1. wurtzite ZnO [P63mc], As on O's site: DFT-HSE06 (remark: further charges may be stable) ε(+/3+) − Ev 1.11 eV, Ec − ε(+/3+) 1.42 eV, ε(0/+) − Ev 1.30 eV, Ec − ε(0/+) 1.22 eV, ε(-/0) − Ev 1.91 eV, Ec − ε(-/0) 0.61 eV [observed: ZnO (P63mc): defect level above the valence band 0.18 eV (for As, acceptor, activation energy), defect level above the valence band 0.12 eV (for As, acceptor, activation energy)]
2. NTe2O7 [Pnma]: r2SCAN+rVV10 Fermi-level DOS projected onto N 2p orbitals (per eV per N atom) 0.00, Fermi-level DOS projected onto Te 5s orbitals (per eV per Te atom) 0.061, Fermi-level DOS projected onto Te 5p orbitals (per eV per Te atom) 0.054, Fermi-level DOS projected onto O 2p orbitals (per eV per O atom) 0.26